Calculated properties

When La2BiCuS5 [Pnma] is calculated with r2SCAN, the unit-cell volume (Z = 4) is 823.3 Å³. When In1 N8 Sc6 Y1 [#12] is calculated with PBEsol, the unit-cell volume (Z = 2) is 378.7 Å³. When WCo2B4 [Immm] is calculated with r2SCAN, the unit-cell volume (14 atoms) is 113.7 Å³. We ran HSE06 on As2 La1 P3 [#11] and found that its unit-cell volume (Z = 2) is 265.9 Å³ and its volume per atom is 22.16 Å³. We ran MS-PBEl on Ga2 In1 La1 Pd1 [#22] and found that its unit-cell volume is 419.0 Å³ and its number of formula units Z is 4. When SnHfO3 [Pm-3m] is calculated with MACE-MPA-0 (machine-learned potential), the unit-cell volume is 71.07 Å³ and the number of atoms in the cell is 5. We ran r2SCAN+D3(BJ) on oxygen (O) [#136] (remark: doubtful: two programs disagree under rVV10) and found that its unit-cell volume is 71.86 Å³ and its number of atoms in the cell is 4. When ScSi3 [Cmcm] is calculated with r2SCAN, the unit-cell volume is 266.9 Å³ and the number of formula units Z is 4. We ran r2SCAN on MgIn2SeSTe2 [P1] and found that its unit-cell volume (Z = 1) is 222.4 Å³. When Y8Ge3Se3S [R-3m] is calculated with r2SCAN+rVV10, the unit-cell volume (hexagonal axes, Z = 3) is 1142 Å³. When Ca1 Pb3 [#221] is calculated with SCAN, the unit-cell volume is 116.2 Å³, the number of atoms in the cell is 4 and the volume per atom is 29.05 Å³. We ran PET-OMat-S (machine-learned potential) on Cd1 Cs1 Mg3 P3 [#25] and found that its unit-cell volume is 207.3 Å³ and its number of formula units Z is 1. We ran rev-vdW-DF2 on Ge3 La5 [#193] and found that its unit-cell volume (Z = 2) is 476.8 Å³. When Al1 N2 Sc1 [#166] is calculated with PET-MAD-S 1.6 (machine-learned potential), the unit-cell volume (hexagonal axes) is 117.0 Å³ and the number of formula units Z is 3. When Heusler Ru₂VGa is calculated with PBEsol, the unit-cell volume (16 atoms) is 210.6 Å³ and the volume per atom is 13.16 Å³. We ran r2SCAN on YZrO2N [C2/m] and found that its unit-cell volume (Z = 4) is 257.2 Å³. When Cu1 Mn1 Se3 Sr1 [#11] is calculated with PBEsol, the unit-cell volume (Z = 2) is 254.1 Å³. We ran LDA on rock salt gallium(II) telluride and found that its unit-cell volume (Z = 4) is 189.6 Å³. When copper(II) molybdate-III is calculated with PBEsol (remark: not the ground state), the unit-cell volume (Z = 2) is 131.8 Å³ and the volume per atom is 10.99 Å³. We ran r2SCAN on tetragonal tantalum oxyphosphate and found that its unit-cell volume (Z = 2) is 165.8 Å³. When In1 K3 Nb2 O8 [#164] is calculated with PBEsol, the unit-cell volume is 231.6 Å³ and the number of atoms in the cell is 14. When Cs1 In1 O2 [#166] is calculated with PBEsol, the unit-cell volume (hexagonal axes, Z = 3) is 201.0 Å³. When AlGaTa2O8 [Cm] is calculated with PBEsol, the unit-cell volume is 290.9 Å³, the number of atoms in the cell is 24 and the volume per atom is 12.12 Å³. When Sc2CuO4 [I4/mmm] is calculated with r2SCAN, the unit-cell volume is 148.0 Å³ and the number of atoms in the cell is 14. When Cd11 La5 Ni6 [#65] is calculated with PBE, the unit-cell volume (44 atoms) is 965.8 Å³. We ran RPBE on In(OH)3 [R-3] and found that its unit-cell volume (hexagonal axes) is 829.1 Å³ and its number of formula units Z is 12. We ran HSE06 on Ba4 F5 N1 [#10] and found that its unit-cell volume (10 atoms) is 213.2 Å³ and its volume per atom is 21.32 Å³. When barium titanium sulfide (BaTiS₃) [#167] is calculated with PET-OMat-S (machine-learned potential), the unit-cell volume (hexagonal axes, 30 atoms) is 680.6 Å³ and the volume per atom is 22.69 Å³. We ran SevenNet-l3i5 (machine-learned potential) on anti-K2NiF4-type Ba₄As₂O and found that its unit-cell volume is 476.0 Å³ and its number of atoms in the cell is 14. When Be1 Hg4 S5 [#82] is calculated with r2SCAN+rVV10, the unit-cell volume is 454.0 Å³ and the number of formula units Z is 2. We ran GFN1-xTB (tight binding) on WMoSSe3 [P21/m] (remark: doubtful: it relaxed to a cell whose proportions differ from the given one's by over 8%) and found that its unit-cell volume is 225.6 Å³ and its number of formula units Z is 2. When Ca1 O8 P2 Sr2 [#166] is calculated with HSE06, the unit-cell volume (hexagonal axes, 39 atoms) is 486.7 Å³.